DFT results

When Sr2CaMg (P4mm) is calculated with DFT-r2SCAN, the elastic tensor component C11 is 27.4 GPa, the elastic tensor component C12 is 8.5 GPa, the elastic tensor component C13 is 14.0 GPa, the elastic tensor component C33 is 22.5 GPa, the elastic tensor component C44 is 12.8 GPa and the elastic tensor component C66 is 12.5 GPa.